Calculated properties

scheelite-type SrZnF4 by PET-MAD, by thermodynamic integration -> melting temperature from a universal interatomic potential 891 K, ΔH_fus (uMLIP) 40.2 kJ/mol, ΔV/V on melting (uMLIP) 1.0 %; vs experiment: melting point 729 °C
N3 Sc1 Zr2 in P-3m1 by PET-MAD, by thermodynamic integration -> melting temperature from a universal interatomic potential 3239 K, ΔH_fus (uMLIP) 367.2 kJ/mol, ΔV/V on melting (uMLIP) 22.3 %
Co16 Lu15 Ni17 in F-43m by PET-OMat, by thermodynamic integration -> melting temperature from a universal interatomic potential 1183 K, ΔH_fus (uMLIP) 869 kJ/mol, ΔV/V on melting (uMLIP) 8.0 %
Ge2 Pt3 in Cmcm by PET-MAD, by thermodynamic integration -> melting temperature from a universal interatomic potential 1028 K, ΔH_fus (uMLIP) 69.0 kJ/mol, ΔV/V on melting (uMLIP) 4.2 %; vs experiment: Ge2 Pt3 (phase not stated): melting point 820 °C (incongruent, peritectic)